Simulation summary

crystal	symmetry	method	remark	result
bilayer of CuTeBr	-	r²SCAN+rVV10	this method failed a lab check: normal stiffness	normal interface stiffness (Knn) 67.3 GPa/nm
rubidium iron fluoride (Rb2FeF5)	Pnma	r²SCAN+U	-	vibrational free energy F_vib at T = 50 K 40 meV/atom; vibrational free energy F_vib at T = 100 K 36 meV/atom; vibrational free energy F_vib at T = 200 K 18 meV/atom; vibrational free energy F_vib at T = 298 K -10 meV/atom; vibrational free energy F_vib at T = 600 K -136 meV/atom; vibrational free energy F_vib at T = 1000 K -361 meV/atom
YMg2Rh2	P4/mbm	r²SCAN	-	per-atom electron population of the occupied Y(4d) states 2.3; DOS-weighted average of E − EF over occupied Y 4d states -2.28 eV; per-atom electron population of the occupied Rh(4d) states 8.8; DOS-weighted average of E − EF over occupied Rh 4d states -2.11 eV
Sc2HfPt9 intermetallic	P4/mmm	r²SCAN	-	atomic volume 15.8 Å³/atom